DFT results

* Sc2Rh3Hg2 [P4/mmm]: r2SCAN magnetic moment 0.00 μB per formula unit
* CoS2 [Pnnm]: r2SCAN magnetic moment 1.00 μB per formula unit
* InMnF3 [R3m]: PBE (remark: another spin order may be lower) magnetic moment 5.0 μB per formula unit
* Hf2TiN4 [P4_122]: r2SCAN magnetic moment 0.00 μB per formula unit
* Cu2InFeSe4 [I-42m]: r2SCAN (remark: other calculations of this phase find no net moment) magnetic moment 4.60 μB per formula unit
* CaPbF6 [R-3]: r2SCAN+rVV10 magnetic moment 0.00 μB per formula unit
* Mg3ONBr [R3m]: r2SCAN+rVV10 magnetic moment 0.00 μB per formula unit
* L12 Pt3Fe [Pm-3m]: PW91 (remark: not the ground state) magnetic moment 4.18 μB per formula unit
* Ca4(O2)F6 [C2/m]: r2SCAN+rVV10 magnetic moment 0.00 μB per formula unit
* Sc4Co3Ga [P4/mmm]: r2SCAN magnetic moment 2.17 μB per formula unit
* Mn2O2(SeO4) [C2]: r2SCAN magnetic moment 0.00 μB per formula unit
* NH4ZnF3 [P-4m2]: r2SCAN+rVV10 magnetic moment 0.00 μB per formula unit
* CrTi3S6 [R-3]: r2SCAN magnetic moment 0.00 μB per formula unit
* VCo4Ni15 [P4/mmm]: r2SCAN magnetic moment 0.00 μB per formula unit
* Rb2Sc2US6 [C2/m]: r2SCAN+rVV10 magnetic moment 0.00 μB per formula unit
* UZr2N3 [P-3m1]: r2SCAN (remark: the magnetic order is undecided) magnetic moment 2.01 μB per formula unit
* BaN2 [Immm]: r2SCAN magnetic moment 0.00 μB per formula unit
* Na2GeTeO6 [P-31c]: r2SCAN magnetic moment 0.00 μB per formula unit
* CaPdSi3 [I4mm]: r2SCAN magnetic moment 0.00 μB per formula unit
* Ca2VO4 [I4/mmm]: PBEsol (remark: other calculations of this phase find no net moment) magnetic moment 0.82 μB per formula unit
* MnTiSe4 [P2/m]: r2SCAN+rVV10 (remark: the magnetic order is undecided) magnetic moment 3.04 μB per formula unit
* CsAg2CeCl6 [R3]: PBE0 (remark: another spin order may be lower) magnetic moment 1.0 μB per formula unit
* Cs5Nb2Sn10 [Amm2]: r2SCAN magnetic moment 0.00 μB per formula unit
* AlTaCo6 [P4/mmm]: PBE (remark: another spin order may be lower) magnetic moment 5.50 μB per formula unit